First-principles data

Formula  Symmetry  Case  Functional  Remark  Result
Bi2Ge2S5  P-3m1, trigonal  (0001)-oriented surface  r2SCAN+rVV10  -  surface ionization energy 5.90 eV
ordered W0.5Mo0.5O3  -  2D slab, strained -1% along both in-plane axes  PBE0@PBE  doubtful  ionization potential 10.26 eV
Ca6SnO8  Fm-3m, cubic  (100)-oriented surface, Ca2SnO4-terminated, with O beneath, from the bulk band edges  r2SCAN meta-GGA  -  surface ionization energy 5.22 eV
AgSbS  Pnma  (100) surface, 12.3 Å film  HSE06 hybrid DFT  -  surface ionization energy 5.16 eV
SrMg2P2  P-3m1, trigonal  (10-12)-oriented surface, P-terminated, with Mg beneath, from the bulk band edges  HSE06 hybrid DFT  -  surface ionization energy 4.81 eV
ordered InAs0.75P0.25  Pmm2, orthorhombic  (100)-oriented surface, In2AsP-terminated, with In2As2 beneath, from the bulk band edges  r2SCAN+rVV10  -  surface ionization energy 5.14 eV
ordered In0.8Al0.2P0.8Sb0.2  I-4m2, tetragonal  (100)-oriented surface, 4.2 Å thick layer  r2SCAN meta-GGA  -  surface ionization energy 4.74 eV
PbO2  P-3m1, trigonal  (0001)-oriented surface  r2SCAN meta-GGA  -  surface ionization energy 8.32 eV
K(NH3)2NH2  C222_1, orthorhombic  (110)-oriented surface, H-terminated, with H and NH3 beneath, from the bulk band edges  r2SCAN+rVV10  -  surface ionization energy 4.09 eV
Ba2SnTe2S2  P2_1/m, monoclinic  (10-1)-oriented surface, Ba-terminated, with Te beneath, from the bulk band edges  r2SCAN+rVV10  -  surface ionization energy 4.26 eV
C10H18Cu2N4O10  P-1, triclinic  (010)-oriented surface, terminated by a half layer of H, with a half layer of H and O beneath, from the bulk band edges  HSE06 hybrid DFT  -  surface ionization energy 6.54 eV
Sr2ScO3F  P4/nmm, tetragonal  (100)-oriented surface, 8.0 Å thick layer  r2SCAN meta-GGA  -  surface ionization energy 4.67 eV
ordered K1.75Na0.25Sn2O3  R32, rhombohedral  (10-14)-oriented surface  r2SCAN meta-GGA  -  surface ionization energy 2.93 eV
Y2Ge2O7  P43212  (001) surface, ending in half a plane of Y2Ge2O2 over O, from the bulk band edges  r2SCAN meta-GGA  -  surface ionization energy 6.49 eV
K5AuI4  I4/mmm  (100) surface, 9.8 Å film  r2SCAN meta-GGA  -  surface ionization energy 5.21 eV
Sb2S2Te  R-3m, rhombohedral  2D slab, N = 3 layers  HSE06+D3  -  surface ionization energy 6.13 eV